First-principles data

Formula	Symmetry	Theory	Result
orthorhombic Sr4Ag3Al	Pmm2	r2SCAN	plasma frequency 3.14 eV; rms Fermi velocity 3.89 ×10⁵ m/s; resistivity times mean free path 21.9 ×10⁻¹⁶ Ω m²; lowest plasma frequency 2.38 eV; highest plasma frequency 3.72 eV; resistivity times mean free path along best axis 16.5 ×10⁻¹⁶ Ω m²
cubic BaNiSb	P213	r²SCAN+rVV10	plasma frequency 1.48 eV; rms Fermi velocity 2.30 ×10⁵ m/s; resistivity times mean free path 56.7 ×10⁻¹⁶ Ω m²
Pd4InSe8	F-43m	r2SCAN	plasma frequency 2.91 eV; rms Fermi velocity 3.44 ×10⁵ m/s; resistivity times mean free path 21.3 ×10⁻¹⁶ Ω m²
tetragonal Zr3AgZn2	P4/mmm	r2SCAN	plasma frequency 3.21 eV; rms Fermi velocity 3.78 ×10⁵ m/s; resistivity times mean free path 19.0 ×10⁻¹⁶ Ω m²; lowest plasma frequency 2.87 eV; highest plasma frequency 3.36 eV; resistivity times mean free path along best axis 16.8 ×10⁻¹⁶ Ω m²